Calculated properties

GaI3O9(10-10) (space group P6_3, no. 173) | r²SCAN | surface ionization energy 7.84 eV